Calculated properties

- Hg3Bi2Sb2 [R-3m, No. 166]: r2SCAN+D4 cell volume V (hexagonal axes, Z = 3) 632.5 Å³
- Y2ReC2 [Pnma, No. 62]: r2SCAN meta-GGA cell volume V 332.6 Å³, number of formula units Z 4
- Fe23B3C3 [R3m, No. 160]: DFT (PBE) cell volume V (hexagonal axes) 874.4 Å³, number of formula units Z 3, volume per atom 10.05 Å³
- orthorhombic PdS2: optB86b-vdW cell volume V (Z = 4) 229.2 Å³
- CaInAlO4 [R3m, No. 160]: DFT (PBEsol) cell volume V (hexagonal axes) 263.6 Å³, number of formula units Z 3
- Y3Mg2Zn9 [Immm, No. 71]: r2SCAN+rVV10 cell volume V (Z = 2) 510.4 Å³
- Zn2SiO4-III [Pnma]: N12 cell volume V (Z = 4) 347.1 Å³
- Cr3Mo3Ge2 [R32]: DFT (PBEsol) cell volume V (hexagonal axes) 318.3 Å³, number of formula units Z 3, volume per atom 13.26 Å³
- CdInPS [Pmn21, No. 31]: r2SCAN meta-GGA cell volume V (Z = 2) 204.9 Å³
- NaBTiO4 [I-4]: r2SCAN meta-GGA cell volume V 176.4 Å³, number of atoms in the cell 14
- Zr2MoAg [P4/mmm]: DFT (PBEsol) cell volume V (4 atoms) 74.98 Å³
- GdLuPb [P63/mmc]: r2SCAN meta-GGA cell volume V 168.7 Å³, number of formula units Z 2
- Cs2Nb3F9 [C2/m, No. 12]: r2SCAN+rVV10 cell volume V (Z = 4) 1048 Å³
- BaAlSiH [P3m1, No. 156]: DFT (PBEsol) cell volume V (4 atoms) 81.21 Å³
- NiV15Si8O56 [R3, No. 146]: HSEsol cell volume V (hexagonal axes, Z = 3) 3190 Å³, volume per atom 13.29 Å³
- PbHfO3 [P4mm, No. 99]: MACE-MPA-0 (machine-learned potential) cell volume V 72.91 Å³, number of atoms in the cell 5, volume per atom 14.58 Å³